DFT results

compound; space group; theory; remark; result
trigonal PbInNpCl₆; P-31c, no. 163; r²SCAN+rVV10; -; "conventional cell volume 594.9 Å³; number of atoms in the cell 18"
tetragonal Hg₄MnSe₄Te; I-4, no. 82; LDA; -; conventional cell volume (Z = 2) 552.4 Å³
cubic GdPt₃; Pm-3m, no. 221; r2SCAN; -; "conventional cell volume 69.89 Å³; number of formula units Z 1; volume per atom 17.47 Å³"
orthorhombic Hf₄O₄TeS₃; Amm2, no. 38; HSE06+D3; -; conventional cell volume (Z = 2) 390.7 Å³
KTlCdHfS4; I222; HSE06; -; conventional cell volume (16 atoms) 419.5 Å³
tetragonal Ti₂Pt₂InBi; I-42d, no. 122; r2SCAN; -; "conventional cell volume 492.0 Å³; number of atoms in the cell 24"
monoclinic Cs₃NaAu₂AsP; Pm, no. 6; LDA; -; "conventional cell volume 270.9 Å³; number of atoms in the cell 8"
tetragonal RbBr₃; I4/mmm, no. 139; PBE; -; conventional cell volume (8 atoms) 291.4 Å³
rhombohedral CsK₂Cu₃As₂; R-3m, no. 166; PBEsol+D3; -; "conventional cell volume (hexagonal axes) 580.5 Å³; number of formula units Z 3"
tetragonal ScMgRh; I4mm, no. 107; r2SCAN; -; conventional cell volume (6 atoms) 110.6 Å³
monoclinic TaB₂F₈; C2/m, no. 12; rVV10; -; "conventional cell volume (22 atoms) 305.2 Å³; volume per atom 13.87 Å³"
orthorhombic TaNb₂Mo₂Si₁₀; Fmmm, no. 69; PBEsol; -; "conventional cell volume 838.4 Å³; number of formula units Z 4; volume per atom 13.97 Å³"
TiCuAl4; P4/nmm; EAM (force field); doubtful: it relaxed to a cell whose proportions differ from the given one's by over 8%; "conventional cell volume 227.6 Å³; number of formula units Z 2"
rhombohedral Tl₂Hf(BO₃)₂; R-3m, no. 166; r²SCAN+rVV10; -; conventional cell volume (hexagonal axes, 33 atoms) 457.7 Å³
monoclinic ordered Ga₀.₄Sc₀.₆N; C2/m, no. 12; PBEsol; -; "conventional cell volume 210.1 Å³; number of atoms in the cell 20"
orthorhombic Zr₅Si₂Bi₂; Cmce, no. 64; r2SCAN; -; "conventional cell volume 779.4 Å³; number of atoms in the cell 36"